At the r²SCAN level, monoclinic Gd6As2P3Te in C2/m shows a unit cell volume (Z = 2) of 606.4 Å³.
At the PBEsol level, SrIn5 in P6/mmm shows a cell volume V (Z = 1) of 160.0 Å³.
At the PBE level, cubic CsLiNiF6 in F-43m shows a conventional cell volume of 644.4 Å³ and a number of atoms in the cell of 36.
At the r2SCAN+rVV10 level, rhombohedral Pt2BrCl in R3m shows a unit cell volume (hexagonal axes, 12 atoms) of 249.1 Å³.
According to LDA, tetragonal AsF5 in I4/m (remark: doubtful: it relaxed to a cell whose proportions differ from the given one's by over 8%) has a cell volume V of 135.9 Å³ and a number of formula units Z of 2.
According to r²SCAN, orthorhombic MgAlBO4 in Pnma has a volume of the conventional unit cell (Z = 4) of 241.4 Å³.
According to r²SCAN, tetragonal CoPt2Zn in I4/mmm has a volume of the conventional unit cell of 110.8 Å³ and a number of atoms in the cell of 8.
According to r²SCAN, tetragonal Y4AgZn in P4/mmm has a volume of the unit cell (Z = 1) of 162.0 Å³.
At the r2SCAN+rVV10 level, KPb2Cl5 in I4/mcm shows a conventional cell volume of 856.6 Å³ and a number of formula units Z of 4.
At the HSE06 level, orthorhombic Ca2PtO4 in Cmmm shows a volume of the conventional unit cell of 201.0 Å³ and a number of formula units Z of 2.
According to r²SCAN, tetragonal Ti4HfC4 in I4/m has a volume of the unit cell (18 atoms) of 212.4 Å³.
At the r²SCAN level, trigonal Na2YScS4 in P-3m1 shows a unit cell volume (Z = 1) of 173.0 Å³.